Computed values

Task: estimate the r²SCAN+rVV10 shifted to the HSE06 gap result for Cs4MgCl6 (space group R-3c).
Answer: absorption threshold for vertical transitions at α = 1 μm⁻¹ 6.09 eV, calculated E_onset − Eg 0.03 eV, absorption threshold for vertical transitions at α = 10 μm⁻¹ 6.97 eV, direct absorption coefficient at 589 nm 0.00 per μm and theoretical maximum power conversion efficiency of a 0.5 μm thick solar cell from direct absorption 0.0 %

Q: What does r²SCAN shifted to the HSE06 gap give for CsKGa2H8 (space group R-3)?
A: The absorption threshold for vertical transitions at α = 1 μm⁻¹ is 6.21 eV, the calculated E_onset − Eg is 0.22 eV, the absorption threshold for vertical transitions at α = 10 μm⁻¹ is 6.38 eV, the direct absorption coefficient at 589 nm is 0.00 per μm and the theoretical maximum power conversion efficiency of a 0.5 μm thick solar cell from direct absorption is 0.0 %.

Task: estimate the r²SCAN+rVV10 shifted to the HSE06 gap result for Br3CaLi (space group P21/m, monoclinic).
Answer: absorption threshold for vertical transitions at α = 1 μm⁻¹ 6.27 eV, calculated E_onset − Eg 0.30 eV, absorption threshold for vertical transitions at α = 10 μm⁻¹ 6.66 eV, direct absorption coefficient at 589 nm 0.00 per μm and theoretical maximum power conversion efficiency of a 0.5 μm thick solar cell from direct absorption 0.0 %

Q: What does r²SCAN+rVV10 shifted to the HSE06 gap give for AtBr2Y (space group C2/m, monoclinic)?
A: The absorption threshold for vertical transitions at α = 1 μm⁻¹ is 4.13 eV, the calculated E_onset − Eg is 0.32 eV, the absorption threshold for vertical transitions at α = 10 μm⁻¹ is 4.20 eV, the direct absorption coefficient at 589 nm is 0.00 per μm and the theoretical maximum power conversion efficiency of a 0.5 μm thick solar cell from direct absorption is 0.0 %.

Q: What does r²SCAN+rVV10 shifted to the HSE06 gap give for C18H19N (space group C2)?
A: The absorption threshold for vertical transitions at α = 1 μm⁻¹ is 4.18 eV, the calculated E_onset − Eg is 0.05 eV, the absorption threshold for vertical transitions at α = 10 μm⁻¹ is 4.18 eV, the direct absorption coefficient at 589 nm is 0.00 per μm and the theoretical maximum power conversion efficiency of a 0.5 μm thick solar cell from direct absorption is 0.0 %.

Q: What does r²SCAN shifted to the HSE06 gap give for LaGd(PO4)2 (space group I-4m2)?
A: The absorption threshold for vertical transitions at α = 1 μm⁻¹ is 7.43 eV, the calculated E_onset − Eg is 0.14 eV, the absorption threshold for vertical transitions at α = 10 μm⁻¹ is 8.96 eV, the direct absorption coefficient at 589 nm is 0.00 per μm and the theoretical maximum power conversion efficiency of a 0.5 μm thick solar cell from direct absorption is 0.0 %.

Task: estimate the r²SCAN+rVV10 shifted to the HSE06 gap result for AgCl6Pa (space group C2/m, monoclinic).
Answer: absorption threshold for vertical transitions at α = 1 μm⁻¹ 3.26 eV, calculated E_onset − Eg 0.29 eV, absorption threshold for vertical transitions at α = 10 μm⁻¹ 3.32 eV, direct absorption coefficient at 589 nm 0.00 per μm and theoretical maximum power conversion efficiency of a 0.5 μm thick solar cell from direct absorption 2.5 %

Q: What does r²SCAN+rVV10 shifted to the HSE06 gap give for BaO6Rb2Se2 (space group R-3m, rhombohedral)?
A: The absorption threshold for vertical transitions at α = 1 μm⁻¹ is 5.35 eV, the calculated E_onset − Eg is 0.13 eV, the absorption threshold for vertical transitions at α = 10 μm⁻¹ is 5.85 eV, the direct absorption coefficient at 589 nm is 0.00 per μm and the theoretical maximum power conversion efficiency of a 0.5 μm thick solar cell from direct absorption is 0.0 %.

Task: estimate the r²SCAN shifted to the HSE06 gap result for LaO6PaSr2 (space group P21/c, monoclinic).
Answer: absorption threshold for vertical transitions at α = 1 μm⁻¹ 6.10 eV, calculated E_onset − Eg 0.68 eV, absorption threshold for vertical transitions at α = 10 μm⁻¹ 6.39 eV, direct absorption coefficient at 589 nm 0.00 per μm and theoretical maximum power conversion efficiency of a 0.5 μm thick solar cell from direct absorption 0.0 %

Q: What does r²SCAN+rVV10 shifted to the HSE06 gap give for C13H13ClO5 (space group C2, monoclinic)?
A: The absorption threshold for vertical transitions at α = 1 μm⁻¹ is 3.99 eV, the calculated E_onset − Eg is 0.00 eV, the absorption threshold for vertical transitions at α = 10 μm⁻¹ is 3.99 eV, the direct absorption coefficient at 589 nm is 0.00 per μm and the theoretical maximum power conversion efficiency of a 0.5 μm thick solar cell from direct absorption is 0.0 %.

Task: estimate the r²SCAN shifted to the HSE06 gap result for KAcZn2H8 (space group P-3).
Answer: absorption threshold for vertical transitions at α = 1 μm⁻¹ 4.18 eV, calculated E_onset − Eg 0.01 eV, absorption threshold for vertical transitions at α = 10 μm⁻¹ 4.32 eV, direct absorption coefficient at 589 nm 0.00 per μm and theoretical maximum power conversion efficiency of a 0.5 μm thick solar cell from direct absorption 0.0 %

Task: estimate the r²SCAN shifted to the HSE06 gap result for AgF6InK (space group C2, monoclinic).
Answer: absorption threshold for vertical transitions at α = 1 μm⁻¹ 2.89 eV, calculated E_onset − Eg 0.05 eV, absorption threshold for vertical transitions at α = 10 μm⁻¹ 4.73 eV, direct absorption coefficient at 589 nm 0.00 per μm and theoretical maximum power conversion efficiency of a 0.5 μm thick solar cell from direct absorption 2.3 %

Task: estimate the r²SCAN+U shifted to the HSE06 gap result for Sr3GdCoO6 (space group R-3c).
Answer: absorption threshold for vertical transitions at α = 1 μm⁻¹ 4.42 eV, calculated E_onset − Eg 0.26 eV, absorption threshold for vertical transitions at α = 10 μm⁻¹ 4.62 eV, direct absorption coefficient at 589 nm 0.00 per μm and theoretical maximum power conversion efficiency of a 0.5 μm thick solar cell from direct absorption 0.0 %

Q: What does r²SCAN shifted to the HSE06 gap give for K2Np3O12Zn (space group C2/m, monoclinic)?
A: The absorption threshold for vertical transitions at α = 1 μm⁻¹ is 2.89 eV, the calculated E_onset − Eg is 0.05 eV, the absorption threshold for vertical transitions at α = 10 μm⁻¹ is 4.12 eV, the direct absorption coefficient at 589 nm is 0.00 per μm and the theoretical maximum power conversion efficiency of a 0.5 μm thick solar cell from direct absorption is 1.6 %.

Task: estimate the r²SCAN+rVV10 shifted to the HSE06 gap result for H4N2TeZn (space group P21, monoclinic).
Answer: absorption threshold for vertical transitions at α = 1 μm⁻¹ 3.38 eV, calculated E_onset − Eg 0.01 eV, absorption threshold for vertical transitions at α = 10 μm⁻¹ 4.16 eV, direct absorption coefficient at 589 nm 0.00 per μm and theoretical maximum power conversion efficiency of a 0.5 μm thick solar cell from direct absorption 1.7 %

Task: estimate the r²SCAN+U+rVV10 shifted to the HSE06 gap result for SrMnInBr5 (space group C2/c).
Answer: absorption threshold for vertical transitions at α = 1 μm⁻¹ 4.34 eV, calculated E_onset − Eg 0.10 eV, absorption threshold for vertical transitions at α = 10 μm⁻¹ 4.52 eV, direct absorption coefficient at 589 nm 0.00 per μm and theoretical maximum power conversion efficiency of a 0.5 μm thick solar cell from direct absorption 0.0 %

Task: estimate the r²SCAN shifted to the HSE06 gap result for Pb2P2O7 (space group P-1).
Answer: absorption threshold for vertical transitions at α = 1 μm⁻¹ 5.41 eV, calculated E_onset − Eg 0.32 eV, absorption threshold for vertical transitions at α = 10 μm⁻¹ 5.90 eV, direct absorption coefficient at 589 nm 0.00 per μm and theoretical maximum power conversion efficiency of a 0.5 μm thick solar cell from direct absorption 0.0 %

Q: What does r²SCAN shifted to the HSE06 gap give for wurtzite magnesium oxide (space group P63mc, hexagonal)?
A: The absorption threshold for vertical transitions at α = 1 μm⁻¹ is 5.20 eV, the calculated E_onset − Eg is 0.04 eV, the absorption threshold for vertical transitions at α = 10 μm⁻¹ is 5.84 eV, the direct absorption coefficient at 589 nm is 0.00 per μm and the theoretical maximum power conversion efficiency of a 0.5 μm thick solar cell from direct absorption is 0.0 %.

Q: What does r²SCAN shifted to the HSE06 gap give for F4KOV (space group P21/c, monoclinic)?
A: The absorption threshold for vertical transitions at α = 1 μm⁻¹ is 5.47 eV, the calculated E_onset − Eg is 0.03 eV, the absorption threshold for vertical transitions at α = 10 μm⁻¹ is 6.24 eV, the direct absorption coefficient at 589 nm is 0.00 per μm and the theoretical maximum power conversion efficiency of a 0.5 μm thick solar cell from direct absorption is 0.0 %.

Task: estimate the r²SCAN+rVV10 shifted to the HSE06 gap result for C2Cl6S7 (space group P-1, triclinic).
Answer: absorption threshold for vertical transitions at α = 1 μm⁻¹ 3.99 eV, calculated E_onset − Eg 0.11 eV, absorption threshold for vertical transitions at α = 10 μm⁻¹ 4.12 eV, direct absorption coefficient at 589 nm 0.00 per μm and theoretical maximum power conversion efficiency of a 0.5 μm thick solar cell from direct absorption 0.0 %

Task: estimate the r²SCAN+rVV10 shifted to the HSE06 gap result for C2H4BrN3 (space group P21/c, monoclinic).
Answer: absorption threshold for vertical transitions at α = 1 μm⁻¹ 5.38 eV, calculated E_onset − Eg 0.09 eV, absorption threshold for vertical transitions at α = 10 μm⁻¹ 5.52 eV, direct absorption coefficient at 589 nm 0.00 per μm and theoretical maximum power conversion efficiency of a 0.5 μm thick solar cell from direct absorption 0.0 %

Q: What does r²SCAN shifted to the HSE06 gap with spin–orbit coupling give for Br6Li2PbSr (space group R3, rhombohedral)?
A: The absorption threshold for vertical transitions at α = 1 μm⁻¹ is 3.90 eV, the calculated E_onset − Eg is 0.14 eV, the absorption threshold for vertical transitions at α = 10 μm⁻¹ is 3.94 eV, the direct absorption coefficient at 589 nm is 0.00 per μm and the theoretical maximum power conversion efficiency of a 0.5 μm thick solar cell from direct absorption is 0.1 %.

Q: What does r²SCAN+U shifted to the HSE06 gap give for Ca4FeGa3O10 (space group P21/c, monoclinic)?
A: The absorption threshold for vertical transitions at α = 1 μm⁻¹ is 3.73 eV, the calculated E_onset − Eg is 0.05 eV, the absorption threshold for vertical transitions at α = 10 μm⁻¹ is 4.68 eV, the direct absorption coefficient at 589 nm is 0.00 per μm and the theoretical maximum power conversion efficiency of a 0.5 μm thick solar cell from direct absorption is 0.3 %.

Q: What does r²SCAN+U shifted to the HSE06 gap give for Mg2NiO6W (space group P21/c, monoclinic)?
A: The absorption threshold for vertical transitions at α = 1 μm⁻¹ is 4.03 eV, the calculated E_onset − Eg is 0.08 eV, the absorption threshold for vertical transitions at α = 10 μm⁻¹ is 4.29 eV, the direct absorption coefficient at 589 nm is 0.00 per μm and the theoretical maximum power conversion efficiency of a 0.5 μm thick solar cell from direct absorption is 0.0 %.